1. strontium zinc oxide Sr2ZnO3 [Immm, no. 71]: HSE06 theoretical lowest direct bandgap 3.937 eV
2. silver copper aluminum telluride Ag2CuAlTe4 [I-4, no. 82]: r2SCAN+rVV10 absorptive part of the interband relative permittivity at 3 eV 1.1, absorptive part of the interband relative permittivity at 5 eV 10